Calculated properties

Compound, Symmetry, Case, Theory, Remark, Result
antiperovskite Ti3InN, -, "biaxial ε∥ = +1%, (001) plane", DFT (r2SCAN), -, mean atomic volume 15 Å³ per atom
BaZnCrF7, "P2_1/c, monoclinic", -, r2SCAN+U, -, elastic stiffness C44 32.3 GPa; elastic stiffness C55 33.0 GPa; elastic stiffness C66 36.1 GPa; elastic stiffness C15 7.6 GPa; elastic stiffness C25 -5.4 GPa; elastic stiffness C35 5.8 GPa
CaLa3Al8, "P3m1, trigonal", -, DFT (r2SCAN), -, ωp 2.94 eV; square root of the mean-square Fermi velocity 3.76 ×10⁵ m/s; product of resistivity and mean free path 23.4 ×10⁻¹⁶ Ω m²; smallest intraband plasma frequency 2.92 eV; Drude plasma energy (maximum over directions) 2.98 eV; resistivity × MFP along the best axis 22.6 ×10⁻¹⁶ Ω m²
4H-SiC, -, "diffusion of interstitial Pt, doubly positive", RPA+ on HSE06's orbitals, this method missed its lab check, diffusion barrier in the (0 0 1) plane 1.88 eV
BaLi4Sb2, R-3m, -, DFT-PBEsol, -, harmonic average of the effective mass of holes over crystal directions 0.310 m0
CaYMn2O6, "Pmc2_1, orthorhombic", -, r2SCAN+U, -, local magnetic moment on Mn 3.10 μB
MgNi2O4, Pnma, -, hybrid DFT (HSE06), -, theoretical band gap Eg 0.0 eV
ScWO4, "Cmmm, orthorhombic", temperature: 300 K, r2SCAN+U, -, 50% quantile of the κL-weighted phonon frequency distribution 93 cm⁻¹; 90% quantile of the κL-weighted phonon frequency distribution 254 cm⁻¹